{"compound": "LaGaO2", "space_group": "P21", "method": "PET-MAD, harmonic, on a structure that the potential relaxed and DFT didn't", "frequency of the softest zone-centre optic mode with a machine-learning interatomic potential (negative when imaginary) [cm⁻¹]": 21, "ML-potential frequency of the top Gamma-point phonon excluding the LO shift [cm⁻¹]": 624, "lowest phonon frequency at cell-doubling wavevectors from a machine-learning potential (negative if imaginary) [cm⁻¹]": -25, "imaginary soft-mode frequency from an ML potential (most negative value, 0 if none) [cm⁻¹]": -25, "upper limit of the phonon spectrum predicted by an ML potential [cm⁻¹]": 633}
{"compound": "NaInTe2", "space_group": "I4/mcm", "method": "r²SCAN+rVV10 and r²SCAN", "mean LO phonon frequency ωLO [meV]": 16}